DFT results

## rhombohedral CsNa₂BiBr₆ in R3
WC results
computed band gap: 3.48 eV

## Sc3InN4 in Pmmm, +2.4% biaxial strain in the (010) plane
HSE12 results
computed band gap: 2.09 eV